Computed values

Formula	Space group	Functional	Unit cell volume [Å³]	Number of formula units Z
monoclinic Ge7Si	Pm	DFT (r2SCAN)	553.2	3